ordered Sn0.5Si0.5F3 (space group C2/c), 119Sn Mössbauer parameters; r²SCAN; Sn IS vs. CaSnO3 or SnO2 4.40 mm/s; quadrupole splitting (QS) at the Sn site 0.71 mm/s; EFG V_zz (Sn) -8.46 ×10²¹ V/m²; asymmetry parameter η of the Sn EFG tensor 0.17
Y2ScSn2 (space group P4/mbm), 119Sn Mössbauer parameters; r²SCAN; Sn IS vs. CaSnO3 or SnO2 1.79 mm/s; quadrupole splitting (QS) at the Sn site -1.23 mm/s; EFG V_zz (Sn) 14.8 ×10²¹ V/m²; asymmetry parameter η of the Sn EFG tensor 0.01
SnH3F9 (space group Cc), 119Sn Mössbauer parameters; r2SCAN+rVV10; Sn IS vs. CaSnO3 or SnO2 -0.23 mm/s; quadrupole splitting (QS) at the Sn site 1.66 mm/s; EFG V_zz (Sn) -18.2 ×10²¹ V/m²; asymmetry parameter η of the Sn EFG tensor 0.79
Ca2Sn2Bi3 (space group C2/m), 119Sn Mössbauer parameters; r2SCAN+rVV10; Sn IS vs. CaSnO3 or SnO2 2.36 mm/s; quadrupole splitting (QS) at the Sn site -1.06 mm/s; EFG V_zz (Sn) 12.3 ×10²¹ V/m²; asymmetry parameter η of the Sn EFG tensor 0.48
TcRh6Sn (space group P4/mmm), 119Sn Mössbauer spectrum; r²SCAN; Sn IS vs. CaSnO3 or SnO2 1.41 mm/s; quadrupole splitting (QS) at the Sn site -0.22 mm/s; EFG V_zz (Sn) 2.66 ×10²¹ V/m²; asymmetry parameter η of the Sn EFG tensor 0.00
ZnSnBr4 (space group C2/c), 119Sn Mössbauer parameters; r2SCAN+rVV10; Sn IS vs. CaSnO3 or SnO2 3.97 mm/s; quadrupole splitting (QS) at the Sn site 0.54 mm/s; EFG V_zz (Sn) -6.52 ×10²¹ V/m²; asymmetry parameter η of the Sn EFG tensor 0.14
Rb2SnTeS2 (space group C2/m), 119Sn Mössbauer spectrum; r2SCAN+rVV10; Sn IS vs. CaSnO3 or SnO2 1.46 mm/s; quadrupole splitting (QS) at the Sn site 1.30 mm/s; EFG V_zz (Sn) -14.3 ×10²¹ V/m²; asymmetry parameter η of the Sn EFG tensor 0.76
Zr2Pd9Sn (space group P4/mmm), 119Sn Mössbauer parameters; r²SCAN; Sn IS vs. CaSnO3 or SnO2 1.72 mm/s; quadrupole splitting (QS) at the Sn site -0.12 mm/s; EFG V_zz (Sn) 1.40 ×10²¹ V/m²; asymmetry parameter η of the Sn EFG tensor 0.00
KIn2Sn2Cl7 (space group Imm2), 119Sn Mössbauer parameters; r2SCAN+rVV10; Sn IS vs. CaSnO3 or SnO2 3.82 mm/s; quadrupole splitting (QS) at the Sn site 0.96 mm/s; EFG V_zz (Sn) -11.0 ×10²¹ V/m²; asymmetry parameter η of the Sn EFG tensor 0.53
ordered Mg1.5Zn0.5Sn (space group Ibam), 119Sn Mössbauer parameters; r²SCAN; Sn IS vs. CaSnO3 or SnO2 1.98 mm/s; quadrupole splitting (QS) at the Sn site 0.64 mm/s; EFG V_zz (Sn) -7.34 ×10²¹ V/m²; asymmetry parameter η of the Sn EFG tensor 0.52
Ba2Ir2Sn2B (space group C2/m), 119Sn Mössbauer parameters; r²SCAN; Sn IS vs. CaSnO3 or SnO2 1.95 mm/s; quadrupole splitting (QS) at the Sn site -1.23 mm/s; EFG V_zz (Sn) 14.1 ×10²¹ V/m²; asymmetry parameter η of the Sn EFG tensor 0.55
C6H18MnN4Se3Sn (space group P-1), 119Sn Mössbauer parameters; r2SCAN+rVV10; Sn IS vs. CaSnO3 or SnO2 1.55 mm/s; quadrupole splitting (QS) at the Sn site 1.04 mm/s; EFG V_zz (Sn) -11.0 ×10²¹ V/m²; asymmetry parameter η of the Sn EFG tensor 0.96
Ti8VSn2 (space group Immm), 119Sn Mössbauer parameters; r²SCAN; Sn IS vs. CaSnO3 or SnO2 1.52 mm/s; quadrupole splitting (QS) at the Sn site -0.46 mm/s; EFG V_zz (Sn) 5.04 ×10²¹ V/m²; asymmetry parameter η of the Sn EFG tensor 0.77
ZnGaSn2 (space group P4/mmm), 119Sn Mössbauer parameters; r²SCAN; Sn IS vs. CaSnO3 or SnO2 2.75 mm/s; quadrupole splitting (QS) at the Sn site 0.25 mm/s; EFG V_zz (Sn) -2.96 ×10²¹ V/m²; asymmetry parameter η of the Sn EFG tensor 0.18
Rb2CaSnO4 (space group I-4), 119Sn Mössbauer parameters; r²SCAN; Sn IS vs. CaSnO3 or SnO2 0.56 mm/s; quadrupole splitting (QS) at the Sn site -0.48 mm/s; EFG V_zz (Sn) 5.82 ×10²¹ V/m²; asymmetry parameter η of the Sn EFG tensor 0.00
NbFe4Sn (space group F-43m), 119Sn Mössbauer parameters; r²SCAN; Sn IS vs. CaSnO3 or SnO2 1.23 mm/s; quadrupole splitting (QS) at the Sn site 0.00 mm/s
RbSnIO6 (space group P6_322), 119Sn Mössbauer parameters; r²SCAN; Sn IS vs. CaSnO3 or SnO2 0.17 mm/s; quadrupole splitting (QS) at the Sn site -0.56 mm/s; EFG V_zz (Sn) 6.74 ×10²¹ V/m²; asymmetry parameter η of the Sn EFG tensor 0.00
SnV3Br8 (space group R-3m), 119Sn Mössbauer parameters; r2SCAN+rVV10; Sn IS vs. CaSnO3 or SnO2 4.31 mm/s; quadrupole splitting (QS) at the Sn site -0.20 mm/s; EFG V_zz (Sn) 2.44 ×10²¹ V/m²; asymmetry parameter η of the Sn EFG tensor 0.00
La4SnS3 (space group I4/mmm), 119Sn Mössbauer spectrum; r2SCAN+rVV10; Sn IS vs. CaSnO3 or SnO2 2.08 mm/s; quadrupole splitting (QS) at the Sn site 0.25 mm/s; EFG V_zz (Sn) -3.05 ×10²¹ V/m²; asymmetry parameter η of the Sn EFG tensor 0.00
Ni2Pt2SnSi (space group P4mm), 119Sn Mössbauer spectrum; r²SCAN; Sn IS vs. CaSnO3 or SnO2 1.41 mm/s; quadrupole splitting (QS) at the Sn site 0.56 mm/s; EFG V_zz (Sn) -6.76 ×10²¹ V/m²; asymmetry parameter η of the Sn EFG tensor 0.00
AgAu3Sn2 (space group Cmcm), 119Sn Mössbauer parameters; r²SCAN; Sn IS vs. CaSnO3 or SnO2 2.22 mm/s; quadrupole splitting (QS) at the Sn site 0.18 mm/s; EFG V_zz (Sn) -1.96 ×10²¹ V/m²; asymmetry parameter η of the Sn EFG tensor 0.90
CsSn4O8 (space group I4/m), 119Sn Mössbauer parameters; r²SCAN; Sn IS vs. CaSnO3 or SnO2 0.70 mm/s; quadrupole splitting (QS) at the Sn site -0.55 mm/s; EFG V_zz (Sn) 6.67 ×10²¹ V/m²; asymmetry parameter η of the Sn EFG tensor 0.12
CrTiSnO6 (space group P4_2nm), 119Sn Mössbauer parameters; r²SCAN; Sn IS vs. CaSnO3 or SnO2 0.11 mm/s; quadrupole splitting (QS) at the Sn site -0.41 mm/s; EFG V_zz (Sn) 4.96 ×10²¹ V/m²; asymmetry parameter η of the Sn EFG tensor 0.07
YSnF7 (space group P21), 119Sn Mössbauer spectrum; r²SCAN; Sn IS vs. CaSnO3 or SnO2 -0.40 mm/s; quadrupole splitting (QS) at the Sn site 0.22 mm/s; EFG V_zz (Sn) -2.47 ×10²¹ V/m²; asymmetry parameter η of the Sn EFG tensor 0.78
CsSnIBr2 (space group P4/mmm), 119Sn Mössbauer parameters; r2SCAN+rVV10; Sn IS vs. CaSnO3 or SnO2 3.93 mm/s; quadrupole splitting (QS) at the Sn site 0.15 mm/s; EFG V_zz (Sn) -1.81 ×10²¹ V/m²; asymmetry parameter η of the Sn EFG tensor 0.00
Pt2SnSb (space group Pmma), 119Sn Mössbauer parameters; r²SCAN; Sn IS vs. CaSnO3 or SnO2 1.81 mm/s; quadrupole splitting (QS) at the Sn site -0.54 mm/s; EFG V_zz (Sn) 6.43 ×10²¹ V/m²; asymmetry parameter η of the Sn EFG tensor 0.24
Ti5Sn2Sb (space group Pbam), 119Sn Mössbauer parameters; r²SCAN; Sn IS vs. CaSnO3 or SnO2 1.69 mm/s; quadrupole splitting (QS) at the Sn site -0.52 mm/s; EFG V_zz (Sn) 6.27 ×10²¹ V/m²; asymmetry parameter η of the Sn EFG tensor 0.03
BaGaSnH (space group P3m1), 119Sn Mössbauer parameters; r²SCAN; Sn IS vs. CaSnO3 or SnO2 1.86 mm/s; quadrupole splitting (QS) at the Sn site 1.30 mm/s; EFG V_zz (Sn) -15.7 ×10²¹ V/m²; asymmetry parameter η of the Sn EFG tensor 0.00
Pd6Pt5Sn (space group Cmmm), 119Sn Mössbauer spectrum; r²SCAN; Sn IS vs. CaSnO3 or SnO2 1.27 mm/s; quadrupole splitting (QS) at the Sn site -0.03 mm/s
InSn (space group P4/mmm), 119Sn Mössbauer parameters; r²SCAN; Sn IS vs. CaSnO3 or SnO2 2.82 mm/s; quadrupole splitting (QS) at the Sn site -0.51 mm/s; EFG V_zz (Sn) 6.11 ×10²¹ V/m²; asymmetry parameter η of the Sn EFG tensor 0.00
SrMgSn(PO4)2 (space group P-1), 119Sn Mössbauer parameters; r²SCAN; Sn IS vs. CaSnO3 or SnO2 3.14 mm/s; quadrupole splitting (QS) at the Sn site 2.10 mm/s; EFG V_zz (Sn) -25.1 ×10²¹ V/m²; asymmetry parameter η of the Sn EFG tensor 0.18
Ti2AuSn (space group I4/mmm), 119Sn Mössbauer parameters; r²SCAN; Sn IS vs. CaSnO3 or SnO2 1.58 mm/s; quadrupole splitting (QS) at the Sn site 1.39 mm/s; EFG V_zz (Sn) -16.8 ×10²¹ V/m²; asymmetry parameter η of the Sn EFG tensor 0.00